First-principles data

1. α-quartz SiO2, substitutional H on the O site: r2SCAN with HSE06 band edges ZPL energy for hole capture by the 0 charge state 4.98 eV, structural relaxation energy after a defect of charge 0 captures a hole 1.46 eV, mean phonon energy Eph for capture of a hole by the 0 charge state 84 meV, classical barrier for nonradiative hole capture in charge state 0 2.13 eV, emission maximum assuming radiative hole capture by a center of charge 0 3.52 eV, PL band width W(300 K) for hole capture by the 0 state 0.85 eV
2. amorphous Ta/Zr-doped HfO2 (17 cation % Ta and 7 cation % Zr): r2SCAN+rVV10 (remark: a learned potential made the glass) Cahill-Pohl minimum thermal conductivity at room temperature 0.91 W/m·K, Cahill minimum lattice thermal conductivity κ_min at high temperature 1.0 W/m·K, speed of sound (longitudinal) 4.76 km s⁻¹, shear-wave velocity VS 2.47 km s⁻¹
3. Cu3Au(111) on La2SiO5(−101) (X1 oxyorthosilicate structure): r2SCAN+rVV10 interlayer distance at the interface 1.96 Å
4. Ba2CuNiGe6 (Amm2): r2SCAN meta-GGA heat of formation -0.41 eV/atom
5. CuCrF6 (R-3): r2SCAN+U largest atom-resolved magnetic moment 2.18 Bohr magnetons, net magnetization 0.13 T, magnetic energy difference ΔE = E_other − EFM (lowest-energy other order) -181 meV per magnetic atom
6. Ca2Ag2Ga (C2/m): r2SCAN meta-GGA heat of formation -0.35 eV/atom
7. Ti3MoC2N2 (P4mm): r2SCAN meta-GGA calculated density 6.134 g/cc, mean nearest-neighbour (NN) spacing 2.118 Å, a-axis length 3.031 Å, c-axis lattice parameter 8.591 Å, mean bond length between the Mo site and its 6 nearest neighbours 2.162 Å
8. Sr3B2S6 (C2/c), substitutional Li on the Sr site, 4e Wyckoff site, (x, y, z) = (0, 0.02, 0.25): DD-RSH-CAM (-1/+1) thermodynamic transition level above the valence band edge 1.11 eV, (-1/+1) thermodynamic transition level below the conduction band edge 3.12 eV
9. In2PbZrO6 (R3): G0W0+BSE Eb^exc of the direct-exciton ground state 0.547 eV, lowest dipole-allowed exciton energy 3.798 eV, strong-absorption onset (α = 10 μm⁻¹) 3.657 eV, reflectance R at λ = 589 nm 16.41 %, refractive index at 589 nm 2.362
10. MgCr2S4 (Fd-3m): r2SCANh heat of formation -1.31 eV/atom
11. Sc3Ga (Immm): r2SCAN meta-GGA interband contribution to ε2 at 3 eV 12, interband contribution to ε2 at 5 eV 6.3
12. CdPt2Al (P4/mmm): r2SCAN meta-GGA Debye temperature derived from elastic moduli 258.1 K